DFT results

Within r2SCAN+D4, GaSiTe in R-3m, no. 166 is found to have a bulk modulus B of 33 GPa. ZnVO(SeO₃)₂ in P2₁/c, no. 14 was studied in r2SCAN+U and HSE06, where its max. polar LO freq. equals 1016 cm^-1. Within r2SCAN, MnFeB₂ in Pmc2₁, no. 26 is found to have a bulk modulus B of 192 GPa. SrCaSi in P-62m, no. 189 was studied in r2SCAN, where its reflectivity at 450 nm equals 46 %, its reflectivity at 550 nm equals 49 %, its reflectivity at 633 nm equals 51 % and its reflectivity at 650 nm equals 51 %. Sc₃Pt₄In in R-3m, no. 166 was studied in r2SCAN, where its shortest Sc–Pt bond length equals 2.71 Å and its shortest Pt–In bond length equals 2.89 Å. When Mg2GeO4 (spinel, Fd-3m) is measured, the optical gap is 5.1 eV (film, spectroscopic ellipsometry). Within HSE06, Mg₂GeO₄ in I4/mmm, no. 139 is found to have a calculated band gap of 4.4 eV. β-ThCl₄ (101) covered by cubic SrMg (110) was studied in r2SCAN+rVV10 (remark: this method failed a lab check: work of separation), where its work of separation per unit area equals 0.69 J m⁻². Within HSE06, BiSbS3 in C2/m is found to have an assured conduction-band density of states effective mass at the HSE06 level of 0.87 m₀ and a minimum vertical separation between the two lowest conduction bands near the CBM (HSE06, up to 5 eV) of 0.61 eV. Within r2SCAN, ErPdGa₂ in Cmcm, no. 63 is found to have a CIE 1976 lightness of 78, a redness (a*) of -1, a color parameter b* of 4 and a C*_ab of 4. Within HSE06, hilgardite-4M (Ca₂B₅O₉Cl·H₂O) is found to have a calculated E_g (direct) of 7.30 eV and a calculated band gap with SOC of 7.21 eV. Cu₄AuSi in Imma, no. 74 was studied in r2SCAN, where its CIE 1976 lightness equals 86, its redness (a*) equals 2, its color parameter b* equals 7 and its C*_ab equals 7. Within r2SCAN, GdCuOTe in P4/nmm, no. 129 is found to have a m_h* (ab plane) of 0.39 m₀ and a hole effective mass along the c axis of 2.2 m₀. TeSeO in P2₁/m, no. 11 was studied in r2SCAN+rVV10, where its electron effective mass m_e* along the b direction equals 0.11 m₀, its electron effective mass m_e* at 17° from the (001) normal equals 0.49 m₀ and its effective mass of electrons at an angle of 17° to the crystallographic a axis equals 1.5 m₀. RbAgH₃ in I4/mmm, no. 139 was studied in HSE06, where its CBM effective mass equals 0.43 m₀. Within r2SCAN, Sr₃RhGa₃ in C2/m, no. 12 is found to have a shortest Rh–Ga bond length of 2.49 Å, a smallest gallium–gallium separation d_min of 2.65 Å, a shortest Sr–Ga bond length of 3.16 Å and a shortest Sr–Rh bond length of 3.28 Å. Sc₂GaAlN₄ in P3m1, no. 156 was studied in PET-OMAD-S (machine-learned potential), where its bulk modulus B equals 159 GPa. Al₆AsP₅ in Cm, no. 8 ([001] axis strained uniaxially by -1%) was studied in LDA, where its calculated band gap equals 1.4 eV. Within HSE06, Rb₃Mo₂N₅ in R-3c, no. 167 (non-spin-polarized) is found to have an enthalpy of formation of -0.4 eV atom⁻¹. MgYAg₂Si₂ in P-3m1, no. 164 was studied in PET-OMat-S (machine-learned potential), where its volume per atom equals 19 Å³/atom. Within r2SCAN, Ta₂FePtSn₂ in I-42d, no. 122 (for T = 300 K) is found to have a lattice thermal conductivity along the a axis within a single 100 nm grain of 5.9 W m⁻¹ K⁻¹, a lattice contribution to the thermal conductivity along b within one grain of size 100 nm of 5.9 W m⁻¹ K⁻¹ and an intragranular κ_lat along the c axis (grain size 100 nm) of 5.1 W m⁻¹ K⁻¹. Within r2SCAN, Ni₃IrZn in P2₁/c, no. 14 is found to have a Ni 3d orbital occupancy per atom of 8.8, a nickel 3d band centre (filled states only, Fermi level at zero) of -1.99 eV, an Ir 5d orbital occupancy per atom of 8.1, an iridium 5d band centre (filled states only, Fermi level at zero) of -3.47 eV, a Zn 3d orbital occupancy per atom of 10 and a zinc 3d band centre (filled states only, Fermi level at zero) of -7.44 eV. SrAlGe in P6₃/mmc, no. 194 was studied in r2SCAN, where its Al 3p orbital occupancy per atom equals 2.4, its aluminum 3p band centre (filled states only, Fermi level at zero) equals -3.21 eV, its Ge 4s orbital occupancy per atom equals 1.3, its germanium 4s band centre (filled states only, Fermi level at zero) equals -9.20 eV, its Ge 4p orbital occupancy per atom equals 3.5 and its germanium 4p band centre (filled states only, Fermi level at zero) equals -2.89 eV. Within r2SCAN, Sc₆SeS₅ in C2/m, no. 12 is found to have a Fermi-level DOS projected onto Sc 3d orbitals (per eV per Sc atom) of 0.81, a Fermi-level DOS projected onto Se 4p orbitals (per eV per Se atom) of 0.069 and a Fermi-level DOS projected onto S 3p orbitals (per eV per S atom) of 0.053. Within r2SCAN+rVV10, Si₃P₄ in P-3m1, no. 164 is found to have a magnetization M of 0.0 μB/atom. When unstrained NaF (Fm-3m) is measured, the band gap is 11.5 eV (approximate). Within HSE06@PBE, rock-salt NaF in Fm-3m (+1.6% biaxial strain in the (001) plane) is found to have a calculated band gap of 8.3 eV. YBeH₂BO₅ in P2₁/c, no. 14 was studied in a learned potential, on a structure that the potential relaxed and DFT didn't, where its mean atomic volume of the structure optimised with a machine-learned potential and not with DFT equals 8.07 Å³/atom, its MLIP formation energy (MLIP-relaxed structure, no DFT relaxation) equals -2.662 eV atom⁻¹ and its energy relative to competing phases from a machine-learning potential, on a geometry optimized with the potential but not with DFT equals 65 meV per atom. Within r2SCAN+rVV10, amorphous 45.7HfO₂-40ZrO₂-14.3Al₂O₃ (mol%) (remark: a learned potential made the glass) is found to have a constant-volume specific heat (harmonic approximation, 100 K) of 0.143 J/(g K), a constant-volume specific heat (harmonic approximation, 150 K) of 0.223 J/(g K), a constant-volume specific heat (harmonic approximation, 200 K) of 0.288 J/(g K), a constant-volume specific heat (harmonic approximation, 250 K) of 0.338 J/(g K), a constant-volume specific heat (harmonic approximation, 300 K) of 0.375 J/(g K) and a constant-volume specific heat (harmonic approximation, 400 K) of 0.423 J/(g K). Within PBEsol+DMFT, VMo3N4 in P-6m2 (+1.2% shear strain between [0001] and [1-100]) is found to have a largest paramagnetic-state d-shell local moment at long times of 0.090 μ_B, a largest equal-time local magnetic moment of any d shell of 1.671 μ_B and a ratio of the quasiparticle effective mass to the band mass of 1.130. Within r2SCAN, TaNi₂Ru in I4/mmm, no. 139 is found to have a density of states at the Fermi level with spin-orbit coupling of 0.43 per eV per atom and a binding energy per atom relative to free atoms (SOC included) of 5.96 eV atom⁻¹. Within r2SCAN, Sr6Pd2Au in P-31m is found to have an unscreened Drude plasma energy of 2.12 eV, a minimum principal-axis bare plasma energy ħω_p,min of 1.88 eV, a lowest plasmon energy of 9.27 eV, a quasi-static Q_LSPR (−ε_1/ε_2) at 633 nm of 0.91, an opaque-surface solar absorptance α_sol of 40 % and a T_vis of a 10 nm film of 51 %. Ca₄Au₂N in I4/mmm, no. 139 was studied in r2SCAN, where its real relative permittivity (n² − k²) at 633 nm equals -0.38 and its Im(ε) at 633 nm equals 5.5. The Al-As pair (Al_Si–As_Si) in α-quartz SiO₂ in P3₂21, no. 154 was studied in HSE06 (remark: shallow levels aren't counted), where its most positive stable charge state equals 1 e and its lowest stable charge state q_min equals -2 e.